According to r2SCAN meta-GGA, Cu4 S5 Sc2 (Cmc21) has a magnetic moment of 0.00 μB/formula unit.

According to TM, Cl6 Cu1 Mn1 Rb2 (P-3m1) (remark: another spin order may be lower) has a magnetic moment of 4.90 μB/formula unit.

According to DFT (PBEsol), Fe4 Ga3 Si1 (Im-3m) (remark: another spin order may be lower) has a magnetic moment of 1.52 μB/formula unit.

According to r2SCAN meta-GGA, Ga6 Pt7 Sc4 (Im-3m) has a magnetic moment of 0.00 μB/formula unit.

At the r2SCAN meta-GGA level, B1 La2 Rh6 (Fm-3m) shows a magnetic moment of 0.00 μB/formula unit.

At the r2SCAN+U+rVV10 level, Cl4 Fe1 K2 (P21) shows a magnetic moment of 0.00 μB/formula unit.

According to r2SCAN meta-GGA, N1 V1 (P63/mmc) has a magnetic moment of 0.00 μB/formula unit.

At the DFT (PBE) level, orthorhombic perovskite EuHfO3 shows a magnetic moment of 0.00 μB/formula unit.

At the DFT (PBEsol) level, FeNiHf2O6 (R3) (remark: another spin order may be lower) shows a magnetic moment of 6.0 μB/formula unit.

According to DFT (PBEsol), RbAsH2 (Pc) has a magnetic moment of 0.00 μB/formula unit.

According to r2SCAN meta-GGA, Ir1 Sc3 (Pnma) has a magnetic moment of 0.00 μB/formula unit.

At the r2SCAN+rVV10 level, Br4 Cl1 La1 O4 (Pc) shows a magnetic moment of 0.00 μB/formula unit.

At the DFT (PBEsol) level, Ni2Rh2Pd (Immm) (remark: another spin order may be lower) shows a magnetic moment of 1.05 μB/formula unit.

At the r2SCAN+U level, Cu1 La8 Mn7 O24 (P4/mmm) shows a magnetic moment of 26.0 μB/formula unit.

At the r2SCAN meta-GGA level, S1 Se1 Sr2 (R-3m) shows a magnetic moment of 0.00 μB/formula unit.

According to r2SCAN+U, Sr3Fe3TaSi2O14 (P321) (remark: the magnetic order is undecided) has a magnetic moment of 5.00 μB/formula unit.

According to r2SCAN meta-GGA, Ge2 Hg1 Te2 Zr2 (I4/mmm) has a magnetic moment of 0.00 μB/formula unit.

According to r2SCAN meta-GGA, Ag1 O2 Y1 (R-3m) has a magnetic moment of 0.00 μB/formula unit.

At the r2SCAN meta-GGA level, Au2 La1 O1 (P4/nmm) (remark: the magnetic order is undecided) shows a magnetic moment of 0.37 μB/formula unit.

According to LAK, Fe1 Ni2 (I4/mmm) has a magnetic moment of 4.35 μB/formula unit.

According to r2SCAN meta-GGA, Ba3AlF9 (Pnma) has a magnetic moment of 0.00 μB/formula unit.

At the r2SCAN meta-GGA level, Mn1 O3 Sr1 (R-3c) (remark: not the ground state) shows a magnetic moment of 3.01 μB/formula unit.

At the r2SCAN+rVV10 level, Ac2 Ni1 Po6 (Amm2) shows a magnetic moment of 0.00 μB/formula unit.

At the r2SCAN meta-GGA level, F7 Li1 Mn3 (C2/c) shows a magnetic moment of 0.00 μB/formula unit.

According to OFR2, VFeBi (P63/mmc) (remark: doubtful; another spin order may be lower) has a magnetic moment of 1.87 μB/formula unit.

According to r2SCAN meta-GGA, La2Ni2S (R-3m) (remark: the magnetic order is undecided) has a magnetic moment of 0.00 μB/formula unit.

According to r2SCAN meta-GGA, Ba5 C2 F2 (P21/m) (remark: the magnetic order is undecided) has a magnetic moment of 0.6 μB/formula unit.

At the r2SCAN+rVV10 level, In2 Se1 Te1 (P-6m2) shows a magnetic moment of 0.00 μB/formula unit.

According to r2SCAN meta-GGA, HfMnB3 (Cmcm) has a magnetic moment of 0.00 μB/formula unit.

At the DFT (PBEsol) level, B2 C1 Er1 Rh2 (I4/mmm) (remark: 4f moments left out) shows a magnetic moment of 0.00 μB/formula unit.

According to BEEF-vdW, spinel CdCr2S4 has a magnetic moment of 6.00 μB/formula unit.

According to r2SCAN meta-GGA, Hf2 N2 Po1 (I4/mmm) has a magnetic moment of 0.00 μB/formula unit.